Computed values

Formula, Symmetry, Case, Method, Result
Ag-Al compound AgAl, P2₁/m, "(001) facet, 19.9-Å-thick slab", r2SCAN, ⟨d_NN⟩ 2.677 angstrom; extent of the slab's atomic coordinates along the surface normal 18.30 angstrom; shortest interatomic contact 2.616 angstrom
ZrNi5B2, Immm, -, r2SCAN, ω_p 4.02 eV; RMS Fermi velocity 4.12 ×10⁵ m/s; λ × ρ_0 13.2 ×10⁻¹⁶ Ω m²; smallest principal plasma frequency 2.98 eV; largest principal value of ω_p 4.80 eV; figure of merit ρλ along the optimal transport axis 9.49 ×10⁻¹⁶ Ω m²
Ru-Co-Pt-Cu compound Ru₂CoPt₄Cu, P4/mmm, -, PBEsol, unit-cell parameter a 3.788 angstrom; unit-cell parameter c 7.638 angstrom; crystallographic density D_x 16.74 g/cm^3; ⟨d_NN⟩ 2.676 angstrom; d_min(Co–first shell) 2.675 angstrom; longest center-to-vertex distance in the Co coordination polyhedron 2.679 angstrom
manganese vanadium iodide MnV₅I₁₂, C2/m, -, r2SCAN+U+rVV10, spin splitting between the valence band edges 0.74 eV; opposite-spin conduction band edge above the CBM 0.07 eV